Ta2Co (space group I4/mcm) was studied in PBEsol, where its unit-cell volume (12 atoms) equals 180.8 Å³.
NaGe₂N₃ (space group Cmc2₁) was studied in HSE06, where its unit-cell volume (Z = 4) equals 291.6 Å³.
Within r²SCAN, MoCuSi2 (space group C2/m) is found to have a unit-cell volume (160 atoms) of 2062 Å³ and a volume per atom of 12.89 Å³.
Within MACE-MPA-0 (machine-learned potential), Li₂CrO₄ (space group Cmcm) is found to have a unit-cell volume (28 atoms) of 320.8 Å³.
Within PBEsol, Sr₂NbTiO₆ (space group P4/mmm) is found to have a unit-cell volume of 124.1 Å³ and a number of formula units Z of 1.
Within r²SCAN, Sr₄Cr₂W₂O₁₁ (space group I4/mmm) is found to have a unit-cell volume (Z = 2) of 485.6 Å³ and a volume per atom of 12.78 Å³.
h-BN was studied in LDA, where its unit-cell volume (Z = 2) equals 34.61 Å³.
CuMnO₃ (space group Im3̄) was studied in r²SCAN, where its unit-cell volume equals 363.2 Å³ and its number of formula units Z equals 8.
Li₄AlCrO₆ (space group C2) was studied in r²SCAN+U, where its unit-cell volume (24 atoms) equals 195.1 Å³.
Within LDA, Sn₂CSi₅ (space group Cmm2) is found to have a unit-cell volume of 318.1 Å³ and a number of formula units Z of 2.
Within r²SCAN, Sr₄CaBi₂O₂ (space group P4/mmm) is found to have a unit-cell volume (Z = 1) of 253.7 Å³.
Within r²SCAN+U, Li₆Co₅(P₂O₇)₄ (space group P1̄) is found to have a unit-cell volume (47 atoms) of 499.1 Å³ and a volume per atom of 10.62 Å³.
Ni₃V₂S₆ (space group R3̄) was studied in r²SCAN, where its unit-cell volume (hexagonal axes, Z = 3) equals 508.5 Å³.
LuYVMnC3 (space group Cm) was studied in r²SCAN, where its unit-cell volume equals 190.1 Å³ and its number of atoms in the cell equals 14.
ordered Cd₀.₇₅Hg₀.₂₅Te (space group P4̄3m) was studied in PET-MAD-S 1.6 (machine-learned potential), where its unit-cell volume equals 282.3 Å³ and its number of atoms in the cell equals 8.
B20 RuGe (space group P213) was studied in r²SCAN, where its unit-cell volume equals 114.6 Å³, its number of atoms in the cell equals 8 and its volume per atom equals 14.32 Å³.
SrAl₂O₄ (space group C2) was studied in MS0, where its unit-cell volume equals 390.0 Å³, its number of formula units Z equals 4 and its volume per atom equals 13.93 Å³.
TaTe₂ (space group Fmm2) was studied in r²SCAN+D3(BJ), where its unit-cell volume equals 330.5 Å³ and its number of atoms in the cell equals 12.
Mg2TaN3 (space group P21/c) was studied in r²SCAN, where its unit-cell volume equals 250.1 Å³ and its number of formula units Z equals 4.
NaCl-type LaTe was studied in r²SCAN, where its unit-cell volume equals 274.1 Å³, its number of formula units Z equals 4 and its volume per atom equals 34.26 Å³.
Within r²SCAN, Li₂Al₃O₄N (space group R3̄m) is found to have a unit-cell volume (hexagonal axes) of 241.8 Å³ and a number of formula units Z of 3.
Ag₂Al₂TeS₃ (space group C2) was studied in HSEsol, where its unit-cell volume (16 atoms) equals 363.7 Å³.
Within MACE-MPA-0+D3(BJ) (machine-learned potential), wurtzite ZnO (space group P63mc) is found to have a unit-cell volume (4 atoms) of 48.62 Å³.
CuZnVO₄ (space group C222₁) was studied in r²SCAN+U, where its unit-cell volume (Z = 4) equals 384.4 Å³ and its volume per atom equals 13.73 Å³.
Within LDA, Zn₄S₃Te (space group Cm) is found to have a unit-cell volume of 331.3 Å³ and a number of formula units Z of 2.
Within r²SCANh, Ca₇Ag₁₆BSe₁₆ (space group Cm) is found to have a unit-cell volume of 1858 Å³, a number of atoms in the cell of 80 and a volume per atom of 23.22 Å³.
layered α-LiAlO₂ was studied in r²SCANh, where its unit-cell volume (hexagonal axes) equals 95.04 Å³ and its number of atoms in the cell equals 12.
Within PBEsol, Cd₃SSe₂ (space group Cmc2₁) (remark: doubtful) is found to have a unit-cell volume of 646.4 Å³ and a number of formula units Z of 4.
Ti2Ni3Si (space group P63/mmc) was studied in r²SCAN, where its unit-cell volume (12 atoms) equals 148.6 Å³.
ScTe₄ (space group P4/mcc) was studied in r²SCAN+rVV10, where its unit-cell volume (Z = 2) equals 311.9 Å³ and its volume per atom equals 31.19 Å³.
La₂GaGe₂ (space group Cmcm) was studied in PBE, where its unit-cell volume equals 502.0 Å³ and its number of atoms in the cell equals 20.
ScAgHfSe4 (space group Imma) was studied in PBEsol, where its unit-cell volume equals 679.3 Å³, its number of atoms in the cell equals 28 and its volume per atom equals 24.26 Å³.